Simulation summary

formula	symmetry	method	volume of the unit cell (24 atoms) [Å³]
Hg3S2Se	#9	SevenNet-l3i5 (machine-learned potential)	678.5